Simulation summary

formula  symmetry  functional  result
monoclinic CsMnF4·2H2O  C2/c, #15  r2SCAN+U  Nv at room temperature 5.8e+20 per cm³; splitting between the top valence band and the next same-spin band 0.00 eV; ΔE to VB top of opposite spin 1.65 eV
rhombohedral BaPu(BO3)2  R-3, #148  DFT-r2SCAN  Nv at room temperature 4.4e+20 per cm³; splitting between the top valence band and the next same-spin band 0.18 eV; ΔE to VB top of opposite spin 1.16 eV
tetragonal copper(II) hexafluorozirconate  I4/mmm, #139  DFT-r2SCAN  Nv at room temperature 3.7e+20 per cm³; splitting between the top valence band and the next same-spin band 1.11 eV; ΔE to VB top of opposite spin 0.84 eV
triclinic Co(SO4)2  P1, #1  r2SCAN+U  Nv at room temperature 7.1e+20 per cm³; splitting between the top valence band and the next same-spin band 0.07 eV; ΔE to VB top of opposite spin 0.05 eV
tetragonal Li2AmSiO4  I-42m, #121  DFT-r2SCAN  Nv at room temperature 3.3e+21 per cm³; splitting between the top valence band and the next same-spin band 0.00 eV
tetragonal CeZrMoO6  P42nm, #102  r2SCAN+U  Nv at room temperature 3.6e+20 per cm³; splitting between the top valence band and the next same-spin band 0.00 eV; ΔE to VB top of opposite spin 1.35 eV
orthorhombic KGd(CO3)F2  Fddd, #70  DFT-r2SCAN  Nv at room temperature 7.9e+20 per cm³; splitting between the top valence band and the next same-spin band 0.00 eV; ΔE to VB top of opposite spin 0.04 eV
monoclinic Na3Rh2VSe6  C2/m, #12  DFT-r2SCAN  Nv at room temperature 7.5e+19 per cm³; splitting between the top valence band and the next same-spin band 0.13 eV; ΔE to VB top of opposite spin 0.17 eV
monoclinic SrU2S5  P21/c, #14  DFT-r2SCAN  Nv at room temperature 3.2e+20 per cm³; splitting between the top valence band and the next same-spin band 0.00 eV; ΔE to VB top of opposite spin 0.90 eV
cubic GaMo4Te4S4  F-43m, #216  DFT-r2SCAN  Nv at room temperature 1.8e+20 per cm³; splitting between the top valence band and the next same-spin band 0.00 eV; ΔE to VB top of opposite spin 0.01 eV
rhombohedral Tl2Nb6VCl18  R-3, #148  r2SCAN+U  Nv at room temperature 2.6e+19 per cm³; splitting between the top valence band and the next same-spin band 0.36 eV; ΔE to VB top of opposite spin 0.00 eV
tetragonal LaPrCr2O8  I-4m2, #119  r2SCAN+U  Nv at room temperature 1.4e+20 per cm³; splitting between the top valence band and the next same-spin band 2.26 eV; ΔE to VB top of opposite spin 0.03 eV